Calculations on AgBi₂InS₅ [No. 36] with r²SCAN shifted to the HSE06 gap + spin-orbit coupling yield a n∞ of 3.05, an optical dielectric constant of 9.32, a real refractive index (589 nm) of 3.66, a birefringence in the long-wavelength limit of 0.187, a Δn(589 nm) of 0.197 and an E_onset (direct absorption, α = 1/μm) of 1.78 eV. With r²SCAN+U+rVV10, we obtain for CrCl3 [C2/m] a r.m.s. amplitude of vibration of chromium parallel to the a axis at 298 K of 0.094 Å, a square root of the b-axis mean-square displacement of Cr at 298 K of 0.094 Å, an rms displacement of Cr along c at 298 K of 0.115 Å, a r.m.s. amplitude of vibration of chlorine parallel to the a axis at 298 K of 0.116 Å, a square root of the b-axis mean-square displacement of Cl at 298 K of 0.116 Å and an rms displacement of Cl along c at 298 K of 0.128 Å. With r²SCAN, we obtain for Ca₂RuIrSi₂ [No. 115] a formation energy of -0.82 eV atom⁻¹. With r²SCAN, we obtain for Sn₃Ge₈Si [No. 156] (+2.25% shear, axes [11-20] and [0001]) a calculated band gap of 0.00 eV. Calculations on BaZrSi₃O₉ [No. 188] with r²SCAN yield a mean on-site interatomic force constant (IFC) for Ba of 73 N/m, a mean on-site interatomic force constant (IFC) for Zr of 392 N/m, a mean on-site interatomic force constant (IFC) for Si of 748 N/m and a mean on-site interatomic force constant (IFC) for O of 326 N/m. With r²SCAN, we obtain for EuAmZr₂O₇ [No. 74] a formation energy of -3.54 eV atom⁻¹. With HSE06 + spin-orbit coupling, we obtain for Cd2Si2AsP3 [C2] a S (undoped, highest-σ direction, 900 K) of -343 μV K⁻¹, a Seebeck coefficient S of the undoped material at 900 K along the axis of second-highest conductivity of -434 μV K⁻¹ and a 900 K undoped thermopower along the axis of third-highest σ of -236 μV K⁻¹. With r²SCAN, we obtain for SrMgCu [No. 12] a number of 3d electrons per copper atom in filled states of 9.9 and an occupied Cu 3d band centre relative to EF of -3.06 eV.